GaS (R3m) was studied in r2SCAN+rVV10 and r2SCAN, where its average longitudinal optical (LO) phonon energy equals 43 meV.